First-principles data

At the r²SCAN+U level, triclinic Na₂ZnU₂(C₂O₄)₆·4H₂O (No. 2) shows a convex hull distance ΔE_hull of 46 meV/atom and a density of 3.37 g/cm^3.
At the r²SCAN level, cubic CuBaP (No. 198) shows a convex hull distance ΔE_hull of 20 meV/atom, a cohesive energy per atom of 3.97 eV per atom and a density of 5.57 g/cm^3.
According to r²SCAN+rVV10, triclinic C₁₆H₁₅Br₃S₂ (No. 2) has a convex hull distance ΔE_hull of 137 meV/atom, a cohesive energy per atom of 4.71 eV per atom and a density of 2.03 g/cm^3.
According to r²SCAN, rhombohedral AcCsO₂ (No. 166) has a convex hull distance ΔE_hull of 0.0 meV/atom, a cohesive energy per atom of 5.20 eV per atom, a density of 7.10 g/cm^3 and a formation energy with SOC of -2.730 eV per atom.
According to r²SCAN, monoclinic BaEuCN₂Br₂ (No. 8) has a convex hull distance ΔE_hull of 25 meV/atom, a cohesive energy per atom of 5.04 eV per atom and a density of 4.72 g/cm^3.
According to r²SCAN+rVV10, orthorhombic RbCs₂OF (No. 63) has a convex hull distance ΔE_hull of 47 meV/atom, a cohesive energy per atom of 3.06 eV per atom and a density of 4.70 g/cm^3.
According to r²SCAN, orthorhombic Ag₂BaGeS₄ (No. 23) has a convex hull distance ΔE_hull of 0.0 meV/atom, a cohesive energy per atom of 3.87 eV per atom and a density of 4.81 g/cm^3. Experimentally, Ag2BaGeS4 (tetragonal, I-42m) has a density of 4.93 g/cm³ (calculated from X-ray cell).
At the r²SCAN+rVV10 level, C4H8N4O2 (P-1) shows a convex hull distance ΔE_hull of 66 meV/atom, a cohesive energy per atom of 4.58 eV per atom and a density of 1.56 g/cm^3.
According to r²SCAN, tetragonal AgYF₄ (No. 141) has a convex hull distance ΔE_hull of 50 meV/atom, a cohesive energy per atom of 5.09 eV per atom and a density of 5.35 g/cm^3.
According to r²SCAN+rVV10, monoclinic MnBi₄Se₇ (No. 8) has a convex hull distance ΔE_hull of 21 meV/atom, a cohesive energy per atom of 3.21 eV per atom, a density of 7.25 g/cm^3 and a formation energy with SOC of -0.413 eV per atom.
According to r²SCAN, LiNpF5 (C2/c) has a convex hull distance ΔE_hull of 88 meV/atom, a cohesive energy per atom of 5.18 eV per atom, a density of 4.78 g/cm^3 and a formation energy with SOC of -3.700 eV per atom.
At the r²SCAN+rVV10 level, triclinic C₁₂H₂₂CoO₆ (No. 2) shows a convex hull distance ΔE_hull of 140 meV/atom, a cohesive energy per atom of 4.46 eV per atom and a density of 1.53 g/cm^3.
At the r²SCAN+U level, monoclinic CoSnP₂O₈ (No. 11) shows a convex hull distance ΔE_hull of 34 meV/atom, a density of 4.28 g/cm^3 and a formation energy with SOC of -2.166 eV per atom.
According to r²SCAN, monoclinic Mg₂AgTl₃F₉ (No. 12) has a convex hull distance ΔE_hull of 50 meV/atom, a cohesive energy per atom of 3.93 eV per atom, a density of 7.17 g/cm^3 and a formation energy with SOC of -2.525 eV per atom.
According to r²SCAN+U, monoclinic Cu₃CoP₄O₁₆ (No. 6) has a convex hull distance ΔE_hull of 87 meV/atom and a density of 3.55 g/cm^3.
At the r²SCAN level, Na3IrF6 (P21/c) shows a convex hull distance ΔE_hull of 4 meV/atom, a cohesive energy per atom of 4.03 eV per atom, a density of 4.92 g/cm^3 and a formation energy with SOC of -2.480 eV per atom.
According to r²SCAN+rVV10, Na4BiH (C2/m) has a convex hull distance ΔE_hull of 64 meV/atom, a cohesive energy per atom of 1.94 eV per atom, a density of 3.34 g/cm^3 and a formation energy with SOC of -0.357 eV per atom.
According to r²SCAN+U, triclinic Ni₃LiNa₂O₆ (No. 2) has a convex hull distance ΔE_hull of 20 meV/atom and a density of 4.78 g/cm^3.
According to r²SCAN, orthorhombic V₂O₅ (No. 43) has a convex hull distance ΔE_hull of 52 meV/atom, a cohesive energy per atom of 5.79 eV per atom and a density of 2.16 g/cm^3. In the lab, V2O5 (Pmmn) shows a cohesive energy of 5.68 eV per atom (atomization enthalpy at 298 K, from measured heats, thermochemical cycle) and a density of 3.36 g/cm³ (293 K).
According to r²SCAN+rVV10, rhombohedral FeY₇I₁₂ (No. 148) has a convex hull distance ΔE_hull of 0.0 meV/atom, a cohesive energy per atom of 4.00 eV per atom, a density of 5.02 g/cm^3 and a formation energy with SOC of -1.347 eV per atom.
According to r²SCAN+rVV10, RbLiTcBr6 (P-31c) has a convex hull distance ΔE_hull of 70 meV/atom, a cohesive energy per atom of 3.15 eV per atom and a density of 3.75 g/cm^3.
At the r²SCAN+rVV10 level, trigonal HgTlRbCl₆ (No. 149) shows a convex hull distance ΔE_hull of 31 meV/atom, a cohesive energy per atom of 2.53 eV per atom, a density of 4.12 g/cm^3 and a formation energy with SOC of -1.201 eV per atom.
At the r²SCAN level, triclinic Ca₃C₃Se (No. 1) shows a convex hull distance ΔE_hull of 104 meV/atom, a cohesive energy per atom of 5.28 eV per atom and a density of 3.07 g/cm^3.
According to r²SCAN, rhombohedral SnSc₃S₆ (No. 148) has a convex hull distance ΔE_hull of 108 meV/atom, a cohesive energy per atom of 4.97 eV per atom, a density of 3.31 g/cm^3 and a formation energy with SOC of -1.661 eV per atom.
According to r²SCAN+U, LiInNpCl6 (P-31c) has a convex hull distance ΔE_hull of 122 meV/atom and a density of 3.48 g/cm^3.
According to r²SCAN, Na2PtO2 (Immm) has a convex hull distance ΔE_hull of 0.0 meV/atom, a cohesive energy per atom of 3.95 eV per atom, a density of 6.71 g/cm^3 and a formation energy with SOC of -1.247 eV per atom.
At the r²SCAN+U level, U2Np3O10 (P-1) shows a convex hull distance ΔE_hull of 0.0 meV/atom and a density of 11.05 g/cm^3.
At the r²SCAN+rVV10 level, SeF (P1) shows a convex hull distance ΔE_hull of 52 meV/atom, a cohesive energy per atom of 2.89 eV per atom and a density of 3.84 g/cm^3.
At the r²SCAN+U level, tetragonal ZnMnSe₂O₈ (No. 119) shows a convex hull distance ΔE_hull of 118 meV/atom and a density of 4.75 g/cm^3.
At the r²SCAN level, Mg₃P₂O₈-III shows a convex hull distance ΔE_hull of 15 meV/atom, a cohesive energy per atom of 5.50 eV per atom and a density of 3.09 g/cm^3. In the lab, Mg3P2O8 (farringtonite, P21/c) shows a density of 2.76 g/cm³ (calculated from X-ray cell).
According to r²SCAN+U, monoclinic SnFeZnF₆ (No. 5) has a convex hull distance ΔE_hull of 60 meV/atom, a density of 4.54 g/cm^3 and a formation energy with SOC of -2.456 eV per atom.
At the r²SCAN+rVV10 level, monoclinic C₃H₉ClN₂O₂ (No. 4) shows a convex hull distance ΔE_hull of 132 meV/atom, a cohesive energy per atom of 4.12 eV per atom and a density of 1.52 g/cm^3.